DFT results

formula, symmetry, theory, result
AlAs₂Ga₃InSb₃, "Cm, No. 8", HSE06, unit cell volume (20 atoms) 549.7 Å³
Ta₂WZn, "P4/mmm, No. 123", PBEsol, unit-cell volume 64.40 Å³; number of atoms in the cell 4
nickel monosilicide (NiSi), "Pmmn, No. 59", PET-OMat-S (machine-learned potential), unit cell volume 46.26 Å³; number of atoms in the cell 4
Mn6Ir2N, P4/mmm, r2SCAN, cell volume 116.7 Å³; number of atoms in the cell 9
zinc-blende GeSi, -, LDA, cell volume V (8 atoms) 168.8 Å³; volume per atom 21.10 Å³
half-Heusler BiCuMg, "F-43m, No. 216", PBEsol, unit cell volume 254.5 Å³; number of formula units Z 4
Cd₂HgSSe₃Zn, "Pmm2, No. 25", HSE06, cell volume 212.6 Å³; number of formula units Z 1
HfMo₅Ta₄, "R-3m, No. 166", r2SCAN, volume of the unit cell (hexagonal axes) 507.0 Å³; number of atoms in the cell 30
SSn₆Te₅, "P-3m1, No. 164", SG4, unit cell volume 350.8 Å³; number of atoms in the cell 12
Bi₄SeY₅, "I4/m, No. 87", PBEsol, unit-cell volume 578.3 Å³; number of formula units Z 2
Mo3CoP4, Pmn21, r2SCAN+rVV10, unit cell volume 436.2 Å³; number of formula units Z 4
Ba2CaWO6, R-3, r2SCAN, "volume of the unit cell (hexagonal axes, Z = 3) 445.2 Å³; volume per atom 14.84 Å³"
cobalt monosilicide (CoSi), "R-3m, No. 166", PBEsol, "unit-cell volume (hexagonal axes, Z = 6) 142.9 Å³"
spinel manganese ferrite, "Fd-3m, No. 227", PBE, unit cell volume (56 atoms) 602.9 Å³; volume per atom 10.77 Å³
Ni5RhTe12, C2/m, r2SCAN+rVV10, conventional cell volume 853.6 Å³; number of formula units Z 2
Ir₃Nb, "Pm-3m, No. 221", PBE, cell volume 60.30 Å³; number of atoms in the cell 4
AlF₈Rh, "C2/m, No. 12", r2SCAN, cell volume V 242.4 Å³; number of atoms in the cell 20
diamond-cubic Ge, Fd-3m, PBE, volume of the unit cell (8 atoms) 192.0 Å³
AgSe₂Y, "P2₁2₁2₁, No. 19", PBEsol, cell volume V (16 atoms) 379.2 Å³; volume per atom 23.70 Å³
Ba₂OTe, "P4/nmm, No. 129", r2SCAN, cell volume V 297.0 Å³; number of formula units Z 2
Si₂TiZr, "P2₁/m, No. 11", HISS, cell volume V (8 atoms) 127.5 Å³
Li2Sr3Nb4O13, I4/mmm, r2SCAN+rVV10, volume of the conventional unit cell (Z = 2) 539.9 Å³
MnCoNi4, Pmmm, PBEsol, cell volume 63.12 Å³; number of formula units Z 1
B₂Ga₂Mo₂Ni₃, "Cmmm, No. 65", PBE, unit-cell volume 207.5 Å³; number of atoms in the cell 18